Computed values

Formula	System	Method	Remark	Hole mobility from full matrix elements, along the best axis [cm²/(V s)]	Hole mobility in the basal plane, where the crystal is tetragonal, trigonal or hexagonal [cm²/(V s)]	Weighted hole mobility, the mobility times the density-of-states mass to the power 3/2 [cm²/(V s)]	Momentum relaxation time of holes [fs]
rhombohedral BN	carriers: holes	PBEsol, with HSE06's band energies	not converged	210	210	2100	74